DFT results

Compound  Space group  Theory  Remark  Result
NaCaLaCl6  P3  HSE06  -  unit-cell volume (9 atoms) 215.1 Å³
HfVS4  P-3m1, No. 164  LDA  -  unit cell volume 108.1 Å³; number of atoms in the cell 6
Ti4PtC2  Cmcm, No. 63  r²SCAN  -  unit-cell volume 366.0 Å³; number of atoms in the cell 28
Co2Ag2SiGe3  Pm, No. 6  PBE  -  volume of the unit cell 126.0 Å³; number of formula units Z 1
InAl4NP4  R3m, No. 160  PET-OMat-S (machine-learned potential)  -  conventional cell volume (hexagonal axes, Z = 3) 590.7 Å³; volume per atom 19.69 Å³
Pb2TeS  P4/mmm, No. 123  LDA  -  unit cell volume 116.1 Å³; number of formula units Z 1
ScAlN2  Pmc21, No. 26  r²SCAN  -  unit cell volume 97.12 Å³; number of formula units Z 2
Ti2ZnN  C2/m, No. 12  r²SCAN  -  unit cell volume 103.3 Å³; number of atoms in the cell 8; volume per atom 12.92 Å³
CaCoTi2O6  P42/nmc, No. 137  HSE06  -  volume of the conventional unit cell 417.2 Å³; number of formula units Z 4; volume per atom 10.43 Å³
CaCu4O6  P-1, No. 2  r²SCAN+U+rVV10  -  cell volume V (22 atoms) 260.3 Å³
In2IBr  P-1  r²SCAN+D3(BJ)  doubtful: it relaxed to a cell whose proportions differ from the given one's by over 8%  volume of the unit cell (8 atoms) 316.4 Å³
ordered Sn0.5Ge0.5O  Cm, No. 8  rev-vdW-DF2  -  cell volume V (16 atoms) 264.9 Å³